Q: What does r²SCAN give for CsEuF$_{3}$ in Pm$\bar{3}$m?
A: The shear modulus is 20.9 GPa, the Young's modulus is 54.5 GPa, the Poisson ratio is 0.30, the density is 5.20 g/cm³, the hydrostatic bulk modulus is 46.1 GPa and the universal anisotropy index is 2.0.